r2SCAN+rVV10 predicts that the neutral S vacancy in SnBaS₂ [P2₁/c] (Wyckoff position 4e at (0.42, 0.66, 0.11), S-rich limit) has an E_form of 2.72 eV. SevenNet-l3i5+D3(BJ) (machine-learned potential) predicts that the neutral Zn vacancy in ZnCu₂I₄ [P-42m] (supercell size: 28 atoms, reference: pure elements) has an E_form of 1.49 eV. MACE-MPA-0 (machine-learned potential) predicts that the neutral O vacancy in LiH₃N₃C₃O₃Cl [R3m] (supercell size: 28 atoms, reference: pure elements) has an E_form of 4.53 eV. MACE-MPA-0 (machine-learned potential) predicts that a neutral Al vacancy (next to 6 Al, 3 Mo, 1 Ta and 2 Ti) in TiTaMo2Al8 [Imm2] (36-atom cell, from the pure elements) has an E_form of 1.88 eV. DFT (r2SCAN) predicts that a neutral Zr vacancy (4-fold site) in Zr6PtGe2 [P31m] (27-atom cell, from the pure elements) has an E_form of 2.50 eV. DFT (r2SCAN) predicts that the neutral Si vacancy in ordered TiGe₀.₅Si₁.₅ [Pmmn] (2b lattice site, (x, y, z) = (0.25, 0.75, 0.69), Si-rich chemical potential limit) has an E_form of 0.35 eV. DFT (r2SCAN) gives the neutral Se vacancy in permingeatite (Cu₃SbSe₄) (Se-rich) an E_form of 1.05 eV. DFT (LDA) predicts that a neutral Pt vacancy in TiCo4Pt [F-43m] (24-atom cell, from the pure elements) (remark: doubtful: it includes the strain energy of another functional's geometry) has an E_form of 3.50 eV. DFT (r2SCAN) predicts that the neutral Se vacancy in BiOSe [I4/mmm] (Se-rich) has an E_form of 0.37 eV. DFT (r2SCAN) predicts that the neutral O vacancy in Cu₄O₉P₂ [P-1] (2i site at (0.2, 0.78, 0.8), O-rich conditions) has an E_form of 2.73 eV. r2SCAN+rVV10 predicts that the neutral Hg vacancy in AlHg₂LiSe₄ [I-4] (Hg-rich) has an E_form of 2.40 eV. PBEsol+D3(BJ) predicts that a neutral Ga vacancy (site 2 of 2) in InGa6P7 [R3] (28-atom cell, from the pure elements) (remark: doubtful: it includes the strain energy of another functional's geometry) has an E_form of 4.73 eV.